We ran r2SCAN on Ba3IrN3 (P63/m) (remark: metallic, and in good metals electrons carry most of the heat) and found that its B/G is 1.88, its speed of longitudinal sound waves is 3.80 km s⁻¹, its transverse speed of sound is 2.12 km s⁻¹, its average sound velocity is 2.36 km s⁻¹, its Debye temperature is 248 K and its minimum lattice thermal conductivity κ_min is 0.56 W/(m K).